Computed values

DFT (LDA) gives LiNbPtZn (F-43m) a cell volume V (16 atoms) of 222.8 Å³.
MACE-MPA-0+D3(BJ) (machine-learned potential) predicts that YAgSeTe (#166) has a cell volume V (hexagonal axes) of 635.4 Å³ and a number of formula units Z of 6.
r²SCAN+rVV10 gives InVI3 (#63) a cell volume V (Z = 4) of 668.2 Å³.
rVV10 predicts that Sn2Pb2Ge4SeS7 (Cm) has a cell volume V (32 atoms) of 786.9 Å³ and a volume per atom of 24.59 Å³.